First-principles data

[r2SCAN meta-GGA] Ti3Pt on amorphous HfO2 (remark: a learned potential made the glass): work function Φ of the detached electrode = 3.598 eV, work per unit area to separate the interface without relaxation = 3.593 J/m2
[r2SCAN meta-GGA] Fe3IrP8 (space group P2/m): V/N = 13.3 Å³/atom
[HSE06 hybrid DFT] melt-quenched amorphous Si-Al-Mg-O (cation ratio Si:Al:Mg = 76:17:7) (remark: a learned potential made the glass): calculated band gap including tail states = 5.728 eV
[r2SCAN meta-GGA] MgAg2Ga (space group Fm-3m), (110) surface, ending in MgAg2Ga over MgAg2Ga: isotropic surface stress f (tensile positive) = 2.2 N/m
[r2SCAN meta-GGA] Ni2RhCu (space group I4/mmm): shortest Ni–Ni distance = 2.54 Å, nearest-neighbour bond length d(Rh–Cu) = 2.54 Å
[DD-RSH-CAM with spin-orbit coupling] LiAgInAlO4 (space group P2_1/m): calculated bandgap = 4.06 eV
[r²SCAN+U+rVV10] MnPaCl6 (space group P-31m): E_above_hull = 88 meV/atom, calculated density = 3.63 g/cm3, spin-orbit-corrected formation energy per atom = -1.902 eV atom⁻¹
[r2SCAN meta-GGA] LaCuAu (space group P-6m2): ρλ product along the least favorable axis = 16.6 ×10⁻¹⁶ Ω m²
[r²SCAN+rVV10] CaAgSb (space group P6_3/mmc): ε_2 at 0.5 eV excluding the intraband (Drude) term = 0.01, ε_2 at 0.75 eV excluding the intraband (Drude) term = 0.54, ε_2 at 1 eV excluding the intraband (Drude) term = 1.9, ε_2 at 1.25 eV excluding the intraband (Drude) term = 2.5, ε_2 at 1.5 eV excluding the intraband (Drude) term = 3.9, ε_2 at 2 eV excluding the intraband (Drude) term = 16
[r²SCAN+D3(BJ)] TiAsS4 (space group P2/m), ultrathin sheet, 2 layers: workfunction = 6.17 eV
[r²SCAN+rVV10] In2GaCl3 (space group P-1): E_above_hull = 76 meV/atom, E_coh = 2.97 eV atom⁻¹, calculated density = 4.18 g/cm3
[r²SCAN+rVV10 with HSE06 band edges] rock salt PbTe (space group Fm-3m), Vac(Te), in the growth that favours it most (remark: further charges may be stable): charge-state +2 formation energy (E_F at the VB maximum) = -0.01 eV, charge-state +1 formation energy (E_F at the VB maximum) = 0.74 eV, charge-state 0 formation energy (E_F at the VB maximum) = 1.36 eV
[DFT-LDA] ScAg3Zn8 (space group P3m1): magnetic moment per atom = 0.00 μB per atom
[r2SCAN meta-GGA] Pb2EuSbO6 (space group R-3): effective density of states for holes at T = 300 K = 5.6e+20 per cm³, VB1–VB2 splitting in the spin channel of the VBM = 0.02 eV, separation of the valence-band edges of the two spin channels = 0.05 eV
[r2SCAN meta-GGA] Hf2Co3Ru (space group R-3m): mean interband ε″ (800–2500 nm) = 49
[r2SCAN meta-GGA] Ca2Ir2Ga3 (space group C2/m): 450 nm reflectance = 40 %, 550 nm reflectance = 47 %, 633 nm reflectance = 54 %, 650 nm reflectance = 54 %